compound  symmetry  functional  result
CeZnIn  P6_3/mmc, No. 194  r2SCAN  density ρ 7.13 g/cc
AgHg3SbO6  R-3c, No. 167  r2SCAN  electron occupation of the 4d subshell per silver atom 9.9; barycentre of the filled part of the Ag 4d band referenced to the valence band edge E_v -1.75 eV; electron occupation of the 5d subshell per mercury atom 9.7; barycentre of the filled part of the Hg 5d band referenced to the valence band edge E_v -5.83 eV; electron occupation of the 5s subshell per antimony atom 0.7; barycentre of the filled part of the Sb 5s band referenced to the valence band edge E_v -8.33 eV